compound & symmetry & method & computed onset above band gap [eV] & onset of direct absorption at 10 per μm [eV] & direct absorption at 589 nm [per μm] & efficiency of an ideal solar cell 0.5 μm thick by direct absorption [%] \\
\hline
orthorhombic Ba2BiInTe5 & Cmc21, orthorhombic & r²SCAN shifted to the HSE06 gap with spin–orbit coupling & 0.11 & 1.73 & 20 & 29.8 \\
tetragonal Ga2AsSe4 & P4/nnc, tetragonal & r²SCAN+rVV10 shifted to the HSE06 gap & 0.17 & 2.59 & 0.00 & 14.6 \\
Ga2Sn2Se5 & Pna21 & r²SCAN+rVV10 shifted to the HSE06 gap & 0.16 & 2.27 & 3.7 & 20.4 \\
trigonal KAgTiBr6 & P-31c, trigonal & r²SCAN+rVV10 shifted to the HSE06 gap & 0.02 & 2.19 & 1.6 & 16.1 \\